Calculated properties

SevenNet-l3i5+D3(BJ) (machine-learned potential) run on Rh2O3(II)-type indium sesquioxide finished: unit cell volume (Z = 4) = 252.5 Å³
PBEsol run on Ce2HfO6 (space group No. 164) finished: unit cell volume (9 atoms) = 110.1 Å³
SevenNet-l3i5 (machine-learned potential) run on GaAlAsSb (space group R3m) finished: unit cell volume (hexagonal axes) = 325.9 Å³, number of formula units Z = 3, volume per atom = 27.16 Å³
PBE run on Zr2Ir2SnSe (space group No. 122) finished: volume of the unit cell = 498.7 Å³, number of formula units Z = 4, volume per atom = 20.78 Å³
PBEsol run on MnFe7N2 (space group No. 139) (remark: doubtful) finished: volume of the conventional unit cell (20 atoms) = 202.1 Å³, volume per atom = 10.10 Å³
HSE06 run on TaMo3W2Al2 (space group No. 107) finished: conventional cell volume = 250.9 Å³, number of atoms in the cell = 16
r2SCAN run on RhPb2 (space group No. 140) finished: volume of the conventional unit cell = 266.0 Å³, number of formula units Z = 4
r2SCAN run on Cu4In3Si4BS16 (space group P-4) finished: conventional cell volume (28 atoms) = 573.4 Å³, volume per atom = 20.48 Å³
PBE run on CaSrTi2O6 (space group No. 38) finished: volume of the conventional unit cell (20 atoms) = 238.9 Å³
r²SCAN+rVV10 run on Sr2SBr2 (space group No. 12) finished: unit cell volume (10 atoms) = 324.2 Å³
r2SCAN run on LaCu2GaGe (space group No. 129) finished: volume of the conventional unit cell (10 atoms) = 180.9 Å³
LDA run on α-lithium metaaluminate finished: unit cell volume (hexagonal axes) = 93.16 Å³, number of formula units Z = 3